First-principles data

compound; symmetry; system; method; remark; result
Pt; Fm3̄m; vacancy-assisted diffusion of substitutional rhenium on platinum sites, fcc; r2SCAN meta-GGA; -; "migration barrier for 3D diffusion 2.88 eV; highest saddle-point energy for solute jumps 2.88 eV; activation energy of the diffusion coefficient 3.33 eV; vacancy formation energy (E_vf) 0.58 eV; solute-vacancy binding energy (positive = attractive) 0.13 eV"
Na₃BS₃; C2/c; -; r2SCAN meta-GGA; -; "B/G ratio 1.44; longitudinal sound velocity 4.63 km/s; transverse sound velocity 2.78 km/s; mean acoustic wave velocity 3.07 km/s; T_Debye 334 K; minimum phonon thermal conductivity 0.76 W/(m·K)"
Zn₃Ga₃SbAs₂S₃; Cm; -; GGA-PBEsol; -; electron band mass 0.10 m_0
YBi2O4F; P4/mmm; -; r2SCAN meta-GGA; -; energy spacing of the two uppermost valence bands 0.47 eV
AgZnAuSiTe₄; I4̄; -; HSE06+D3; -; "calculated direct band gap 1.35 eV; D_calc 6.71 g/cm3; formation energy with respect to competing phases 29 meV/atom"
YNi₄CuSn₂; R3̄m; Mössbauer signal from 119Sn nuclei; r2SCAN meta-GGA; -; "chemical isomer shift of tin relative to SnO₂ or CaSnO₃ 1.47 mm/s; Mössbauer quadrupole splitting of tin -0.81 mm/s; V_zz at the Sn nucleus 9.82 ×10²¹ V/m²; EFG asymmetry parameter η at the Sn site 0.00"
Fe₅Co₂Pt₂Ni(110) surface; P4mm; 5.7 Å thick film; MACE-MPA-0 (machine-learned potential); -; surface energy 2.12 J m-2
V₂SiO₄; Fd3̄m; -; r²SCAN with spin–orbit coupling; -; "local orbital moment on V for spin quantisation along the c axis -0.023 μ_B; V orbital moment for magnetization along [110] -0.024 μ_B"
BaCoInO4; P21; -; r²SCAN+U; -; calculated electronic band gap 0.76 eV
HfSi₂O₆; C2/c; -; r2SCAN meta-GGA; -; B_0 106 GPa
amorphous aluminum-oxygen (40 at.% Al and 60 at.% O); -; rhenium dopant on an aluminum site (Re_Al), average over sites; HSE06 hybrid DFT; "this method missed its lab check; a learned potential made the glass"; "unrelaxed charge transition level from E_VBM, +3 → +2 in the +3 geometry 2.17 eV; unrelaxed charge transition level, energy below E_CBM, +3 → +2 in the +3 geometry 3.29 eV; unrelaxed charge transition level from E_VBM, +2 → +1 in the +2 geometry 3.29 eV; unrelaxed charge transition level, energy below E_CBM, +2 → +1 in the +2 geometry 2.17 eV; unrelaxed charge transition level from E_VBM, +1 → +2 in the +1 geometry 0.32 eV; unrelaxed charge transition level, energy below E_CBM, +1 → +2 in the +1 geometry 5.14 eV"
LaFeGeSi; P21/m; -; r2SCAN meta-GGA; -; "d(log moment)/d(log volume) 2.09; B 86.8 GPa"